PBE gives Pd4Sn (space group I4/m) a volumetric mass density of 11.16 g/cm3, a cohesive energy of 4.01 eV per atom and a total DOS at the Fermi energy of 0.51 per eV per atom.
r2SCAN+rVV10 predicts that Rb2KTlCl4 (space group R3m) has a magnetic moment per atom of 0.0 Bohr magnetons per atom.
r2SCAN gives SrAl4O7 (space group C2/c) (remark: or more) a hole effective mass in the heaviest direction of 50 m_e.
r2SCAN predicts that Tl3ScF6 (space group C2/m) (no spin) has a volumetric mass density of 6.88 g/cm3 and a cohesive energy of 4.41 eV per atom.
r2SCAN gives Zr5Os3C (space group P4/mmm) a volumetric mass density of 11.10 g/cm3, an E_hull (compound itself excluded from the hull) of 42 meV atom⁻¹, a cohesive energy of 7.34 eV per atom and a total DOS at the Fermi energy of 0.48 per eV per atom.
r2SCAN+rVV10 predicts that Ag2S (space group P212121) has a magnetic moment per atom of 0.0 Bohr magnetons per atom.
r2SCAN+rVV10 gives MnS2 (space group Pnnm) a volumetric mass density of 3.56 g/cm3, a cohesive energy of 3.91 eV per atom and a total DOS at the Fermi energy of 0.026 per eV per atom. Experiment gives MnS2 (hauerite, Pa-3) a density of 3.4816 g/cm³ (X-ray).
PBE predicts that PrFe2B6 (space group Cmmm) has a volumetric mass density of 6.19 g/cm3, an E_hull (compound itself excluded from the hull) of 48 meV atom⁻¹ and a total DOS at the Fermi energy of 0.33 per eV per atom.